{"formula": "L12 Fe3Ga", "sg": "Pm-3m", "xc": "DFT (r2SCAN)", "net magnetization [μB/atom]": 1.82}
{"formula": "Al1 W1", "sg": "Fd-3m, #227", "xc": "DFT (r2SCAN)", "ratio of absorption cross-section to particle volume for a small sphere suspended in water at wavelengths of 400 to 700 nm [μm²/μm³]": 14, "ratio of absorption cross-section to particle volume for a small sphere suspended in water at wavelengths of 700 to 1350 nm [μm²/μm³]": 4.1}
{"formula": "Pr2(C2O4)3·6H2O", "sg": "P-1", "xc": "r2SCAN+rVV10 shifted to the HSE06 gap", "remark": "4f levels left out", "absorption threshold for vertical transitions at α = 1 μm⁻¹ [eV]": 5.48, "calculated E_onset − E_g [eV]": 0.56, "absorption threshold for vertical transitions at α = 10 μm⁻¹ [eV]": 6.28, "coefficient of direct absorption for 589 nm light [per μm]": 0.00, "ideal solar cell efficiency for a 0.5 μm thick absorber with direct absorption only [%]": 0.0}
{"formula": "MgIn2Te4", "sg": "P-42m", "xc": "r2SCAN and r2SCAN+rVV10", "ordinary refractive index": 2.787, "n_c": 2.740}
{"formula": "CoAl5", "sg": "P4/mmm", "xc": "PET-OMat-S (machine-learned potential)", "remark": "without LO-TO splitting", "highest phonon wavenumber at q = 0 (without LO–TO splitting) [cm⁻¹]": 312}
{"formula": "FeNi2Te4", "sg": "C2/m", "case": "at 5 GPa", "xc": "PET-OMat-S (machine-learned potential)", "frequency of the lowest Γ-point optical mode (negative values denote imaginary frequencies) [cm⁻¹]": 58.02}
{"formula": "Ag2CdSnTeS2Se", "sg": "Cm", "case": "+2.4% uniaxial strain along [010]", "xc": "DFT (PBEsol)", "E(ε) − E(0) [meV/atom]": 1.801, "stress along the uniaxial loading direction (positive for tension) [GPa]": 0.934}
{"formula": "Ag4 F3 O1", "sg": "C2/m, #12", "xc": "DFT (r2SCAN)", "calculated bandgap energy [eV]": 0.00}
{"formula": "BaAg2GeSe2S2", "sg": "C2", "xc": "r2SCAN+rVV10", "phonon contribution to the Helmholtz free energy (T = 50 K) [meV/atom]": 26, "phonon contribution to the Helmholtz free energy (T = 100 K) [meV/atom]": 19, "phonon contribution to the Helmholtz free energy (T = 200 K) [meV/atom]": -7, "phonon contribution to the Helmholtz free energy (T = 298 K) [meV/atom]": -44, "phonon contribution to the Helmholtz free energy (T = 600 K) [meV/atom]": -201, "phonon contribution to the Helmholtz free energy (T = 1000 K) [meV/atom]": -468}
{"formula": "(110)-oriented Fe1 Ir7 surface", "sg": "Fm-3m, #225", "case": "terminated by 4 Ir over FeIr3", "xc": "DFT (r2SCAN)", "work function [eV]": 4.77}
{"formula": "LaGaAlN3", "sg": "Cc", "xc": "DFT (r2SCAN)", "largest squared coupling factor of the longitudinal thickness mode [%]": 2.8, "d_33,max [pC/N]": 7.5, "maximum longitudinal piezoelectric stress coefficient [C/m²]": 1.05, "max. clamped-film piezoelectric constant e31,f [C/m²]": 1.29, "g_33,max [mV m/N]": 42.7, "maximum piezoelectric energy-harvesting FOM (e31,f)²/(ε_0ε_r) [GPa]": 10.0}
{"formula": "Bi4 Ge1 S1 Te6", "sg": "P-3m1, #164", "xc": "r2SCAN and r2SCAN+rVV10", "low-frequency dielectric constant": 165.0}
{"formula": "CaZnF4", "sg": "Cmc21", "xc": "hybrid DFT (HSE06)", "calculated direct gap E_g^dir [eV]": 7.18}
{"formula": "Bi6 O20 P4 Sr1", "sg": "P-1, #2", "case": "La-on-Sr substitution", "xc": "r2SCAN with HSE06 band edges", "E(+/0) - E_VBM [eV]": 3.99, "E_CBM - E(+/0) [eV]": 0.94}
{"formula": "Cu1 Te2 Y1", "sg": "P3m1, #156", "case": "Te-site vacancy, 1b site at fractional coordinates 1/3, 2/3, 0.75, optimal growth conditions for forming this defect", "xc": "r2SCAN+rVV10 with HSE06 band edges", "remark": "further charges may be stable", "defect formation enthalpy with the Fermi energy at midgap [eV]": 2.96}
{"formula": "Au2 Zn2 Zr1", "sg": "Cmcm, #63", "xc": "DFT (r2SCAN)", "stiffness matrix element C11 [GPa]": 184, "stiffness matrix element C12 [GPa]": 119, "stiffness matrix element C13 [GPa]": 83.2, "stiffness matrix element C22 [GPa]": 150, "stiffness matrix element C23 [GPa]": 136, "stiffness matrix element C33 [GPa]": 187}